Q: What does r²SCAN give for tetragonal Sc<sub>2</sub>Ag in No. 139?
A: The unscreened plasma energy of free electrons is 3.77 eV, the least unscreened plasma energy over polarisations is 2.41 eV, the lowest plasmon is 11.74 eV, the plasmonic quality −ε1/ε2 at 633 nm is 0.04, the sunlight absorbed by an opaque piece is 46 % and the daylight through a 10 nm film is 30 %.

Q: What does r²SCAN give for rhombohedral LuRhF<sub>6</sub> in No. 148 (remark: without LO-TO splitting)?
A: The highest zone-center phonon is 615 cm⁻¹.

Task: estimate the r2SCAN+rVV10 result for CsNpSe2 in P63/mmc.
Answer: electron mass (in the ab plane) 0.40 m_e and electron mass (along c) 0.59 m_e

Q: What does r²SCAN give for tetragonal Zr<sub>5</sub>Co<sub>2</sub>Ge in No. 140?
A: The electrons per atom (filled shells, Ge 4p) is 3.2 and the band centre from the Fermi level (filled shells, Ge 4p) is -2.80 eV.